- Cu2BeSnTe4 (I-4): r2SCAN+rVV10 rms displacement at 298 K (Cu, c) 0.123 Å, rms displacement at 298 K (Cu, perpendicular to c) 0.125 Å, rms displacement at 298 K (Be, c) 0.114 Å, rms displacement at 298 K (Be, perpendicular to c) 0.116 Å, rms displacement at 298 K (Sn, c) 0.100 Å, rms displacement at 298 K (Sn, perpendicular to c) 0.103 Å
- C₈H₁₂O₅ (P1̄): HSE06 calculated least direct gap 4.43 eV, calculated band gap with spin-orbit coupling 4.43 eV